{"formula": "rhombohedral GaIn3O6", "sg": "R3", "xc": "PET-OMat-S (machine-learned potential)", "cell volume V (hexagonal axes) [Å³]": 372.3, "number of atoms in the cell": 30}
{"formula": "Zr3C2N", "sg": "I4/mmm", "xc": "optB86b-vdW", "cell volume V (Z = 2) [Å³]": 151.6}
{"formula": "monoclinic Cu3BiO4", "sg": "P2/m", "xc": "r2SCAN+rVV10", "cell volume V [Å³]": 214.6, "number of atoms in the cell": 16}
{"formula": "tetragonal Rh2Ni5Cr", "sg": "I4/mmm", "xc": "r²SCAN", "cell volume V [Å³]": 187.8, "number of atoms in the cell": 16, "volume per atom [Å³]": 11.74}
{"formula": "rhombohedral RhCaBr6", "sg": "R-3", "xc": "SevenNet-l3i5 (machine-learned potential)", "cell volume V (hexagonal axes, Z = 3) [Å³]": 718.2, "volume per atom [Å³]": 29.92}
{"formula": "hexagonal AlYSi", "sg": "P-62m", "xc": "PET-OMAD-S (machine-learned potential)", "cell volume V (Z = 3) [Å³]": 171.3}
{"formula": "monoclinic Ga3AlInP3As2", "sg": "Cm", "xc": "HSE", "cell volume V [Å³]": 447.1, "number of formula units Z": 2}
{"formula": "tetragonal ZnRhIrTa", "sg": "I-4m2", "xc": "HSE", "cell volume V [Å³]": 117.0, "number of atoms in the cell": 8}
{"formula": "In2Al2P3Sb", "sg": "R3m", "xc": "MACE-MPA-0 (machine-learned potential)", "cell volume V (hexagonal axes) [Å³]": 609.2, "number of formula units Z": 3, "volume per atom [Å³]": 25.38}
{"formula": "rhombohedral zinc germanate", "xc": "DFT-LDA", "cell volume V (hexagonal axes) [Å³]": 1613, "number of formula units Z": 18}
{"formula": "monoclinic Sn4Cu3", "sg": "C2/m", "xc": "SG4", "cell volume V (Z = 2) [Å³]": 268.9}
{"formula": "Cr2O3", "sg": "R-3c", "xc": "MACE-MPA-0 (machine-learned potential)", "cell volume V (hexagonal axes) [Å³]": 307.6, "number of atoms in the cell": 30, "volume per atom [Å³]": 10.25}